Q: What does PET-OMAD-S (machine-learned potential) give for trigonal Ba1 O6 Pt1 W1 (P312)?
A: The lowest optical phonon at the zone centre (negative if imaginary) is 84.20 cm⁻¹.

Task: estimate the r²SCAN result for orthorhombic zirconium diselenide (Pbca).
Answer: lowest optical phonon at the zone centre (negative if imaginary) 50.04 cm⁻¹

Q: What does r²SCAN give for monoclinic Br5 Li3 Tl2 (C2/m) (biaxial ε∥ = -0.5%, (001) plane)?
A: The lowest optical phonon at the zone centre (negative if imaginary) is 29.17 cm⁻¹, the mean electronic relative permittivity is 3.699 and the long-wavelength refractive index (mean over directions) is 1.923.

Q: What does PBEsol give for rhombohedral strontium hexafluoroplumbate (R-3)?
A: The lowest optical phonon at the zone centre (negative if imaginary) is 36.99 cm⁻¹, the mean electronic relative permittivity is 2.059, the long-wavelength refractive index (mean over directions) is 1.435 and the birefringence (extraordinary less ordinary index) is 0.004.

Task: estimate the HSE06 result for trigonal Pd2 Zn3 (P-3m1).
Answer: lowest optical phonon at the zone centre (negative if imaginary) 96.67 cm⁻¹

Q: What does r²SCAN give for trigonal I1 O6 Pt1 Rb1 (P312) (at the lattice parameters of KPtO6I)?
A: The lowest optical phonon at the zone centre (negative if imaginary) is 92.76 cm⁻¹, the mean electronic relative permittivity is 3.852, the long-wavelength refractive index (mean over directions) is 1.963 and the birefringence (extraordinary less ordinary index) is -0.517.

Q: What does r²SCAN give for hexagonal Ag1 Au1 Rb2 Te2 (P-6m2)?
A: The lowest optical phonon at the zone centre (negative if imaginary) is 32.50 cm⁻¹.

Q: What does r²SCAN give for post-perovskite magnesium metagermanate (Cmcm) (+2% (010) biaxial strain, out-of-plane dimension fixed)?
A: The lowest optical phonon at the zone centre (negative if imaginary) is 80.39 cm⁻¹, the mean electronic relative permittivity is 3.740 and the long-wavelength refractive index (mean over directions) is 1.934.
In the lab, unstrained MgGeO3 (phase not stated) shows a refractive index of 1.759 (at 589 nm, greatest principal value).

Task: estimate the PBEsol result for CdZn3Se4 (P-4m2) (+0.75% biaxial strain in the (110) plane).
Answer: lowest optical phonon at the zone centre (negative if imaginary) 43.80 cm⁻¹

Task: estimate the r²SCAN result for tetragonal Al1 B1 Cu2 S4 (I-4) (+1.6% (001) biaxial strain, out-of-plane dimension fixed).
Answer: lowest optical phonon at the zone centre (negative if imaginary) 86.92 cm⁻¹

Q: What does PBEsol give for monoclinic Mo1 Na2 O2 Se2 (C2/c)?
A: The lowest optical phonon at the zone centre (negative if imaginary) is 25.22 cm⁻¹, the mean electronic relative permittivity is 4.809 and the long-wavelength refractive index (mean over directions) is 2.193.

Q: What does PBEsol give for rhombohedral Ge1 Ir1 Si3 V3 (R3) (at the lattice parameters of Co3IrGeSi3)?
A: The lowest optical phonon at the zone centre (negative if imaginary) is 145.0 cm⁻¹.

Task: estimate the PBEsol result for cubic Au1 Ba1 Bi1 Sr1 (F-43m).
Answer: lowest optical phonon at the zone centre (negative if imaginary) 35.45 cm⁻¹ and birefringence (extraordinary less ordinary index) 0.000

Task: estimate the HSE06 result for tetragonal mercury gallium selenide (P-42m).
Answer: lowest optical phonon at the zone centre (negative if imaginary) 44.84 cm⁻¹

Task: estimate the r²SCAN result for monoclinic gallium oxide (biaxial ε∥ = -1.5%, (010) plane).
Answer: lowest optical phonon at the zone centre (negative if imaginary) 111.8 cm⁻¹, mean electronic relative permittivity 3.747 and long-wavelength refractive index (mean over directions) 1.936
When unstrained Ga2O3 (C2/m) is measured, the electronic permittivity is 3.72 (square of refractive index) and the refractive index is 1.88 (single crystal, at 980 nm, higher of two values).

Q: What does HSE06 give for rhombohedral Ag3 Au2 (R-3m) (at the lattice parameters of Ni2Ag3)?
A: The lowest optical phonon at the zone centre (negative if imaginary) is 44.54 cm⁻¹.

Task: estimate the r²SCAN result for tetragonal Cu2 Ga1 In1 Se4 (I-4).
Answer: lowest optical phonon at the zone centre (negative if imaginary) 60.52 cm⁻¹, mean lattice thermal conductivity at 300 K 6.340 W/(m K), lattice thermal conductivity across the c axis at 300 K 6.289 W/(m K), lattice thermal conductivity along the c axis at 300 K 6.443 W/(m K) and mean lattice thermal conductivity at 300 K with a single isotope of each element 6.382 W/(m K)

Task: estimate the PET-OMat-S (machine-learned potential) result for monoclinic Bi2 Sn2 Te5 (Cm).
Answer: lowest optical phonon at the zone centre (negative if imaginary) 16.48 cm⁻¹

Task: estimate the r²SCAN result for rhombohedral As2 Y1 Zr1 (R-3m) (at the lattice parameters of YZrP2).
Answer: lowest optical phonon at the zone centre (negative if imaginary) 160.3 cm⁻¹

Q: What does rVV10 give for GeH3Cl (Cmc21) (at 6 GPa)?
A: The lowest optical phonon at the zone centre (negative if imaginary) is 65.66 cm⁻¹.

Task: estimate the r²SCAN result for fluorite-type AuIn2.
Answer: lowest optical phonon at the zone centre (negative if imaginary) 115.9 cm⁻¹, electron-phonon coupling constant λ 0.406 and electrons' mean free path at 300 K 15.44 nm

Task: estimate the PBEsol result for Pd4PtAg4 (I4/mmm) (+2% uniaxial strain along [001], other dimensions held).
Answer: lowest optical phonon at the zone centre (negative if imaginary) 100.4 cm⁻¹

Task: estimate the HSE06 result for InGaS2 (P21/m) (+1.6% biaxial strain in the (010) plane).
Answer: lowest optical phonon at the zone centre (negative if imaginary) 36.76 cm⁻¹

Task: estimate the PET-OMAD-S (machine-learned potential) result for hexagonal Ag1 Cu5 (P-6m2).
Answer: lowest optical phonon at the zone centre (negative if imaginary) 48.40 cm⁻¹

Q: What does PET-OMAD-S (machine-learned potential) give for rhombohedral Cd1 Hg2 Te4 Zn1 (R3m)?
A: The lowest optical phonon at the zone centre (negative if imaginary) is 15.20 cm⁻¹, the mean lattice thermal conductivity at 300 K is 0.767 W/(m K), the lattice thermal conductivity across the c axis at 300 K is 0.914 W/(m K), the lattice thermal conductivity along the c axis at 300 K is 0.473 W/(m K) and the mean lattice thermal conductivity at 300 K with a single isotope of each element is 0.772 W/(m K).

Q: What does PBEsol give for rhombohedral Pb1 Se2 Sn1 (R3m)?
A: The lowest optical phonon at the zone centre (negative if imaginary) is 52.40 cm⁻¹.

Task: estimate the PET-MAD-S 1.6 (machine-learned potential) result for monoclinic C1 S2 Se1 Y4 (P2/m).
Answer: lowest optical phonon at the zone centre (negative if imaginary) 109.5 cm⁻¹

Q: What does PBEsol give for PtPdCuGa (P4mm)?
A: The lowest optical phonon at the zone centre (negative if imaginary) is 86.90 cm⁻¹.

Q: What does MACE-MPA-0 (machine-learned potential) give for orthorhombic H1 Li1 O3 Sc2 (Immm)?
A: The lowest optical phonon at the zone centre (negative if imaginary) is 118.4 cm⁻¹.

Q: What does HSE06 give for KBeAs (P-6m2) (on the lattice of KBeP)?
A: The lowest optical phonon at the zone centre (negative if imaginary) is 115.9 cm⁻¹.

Q: What does HSE12s give for HfPtAu2 (P4/mmm)?
A: The lowest optical phonon at the zone centre (negative if imaginary) is 18.85 cm⁻¹.

Q: What does PBEsol give for tetragonal Al2 Pd3 (I4/mmm)?
A: The lowest optical phonon at the zone centre (negative if imaginary) is 99.62 cm⁻¹, the resistivity from phonons at 300 K (in the basal plane) is 6.295 μΩ cm, the resistivity from phonons at 300 K (along c) is 9.376 μΩ cm, the electron-phonon coupling constant λ is 0.297 and the electrons' mean free path at 300 K is 15.48 nm.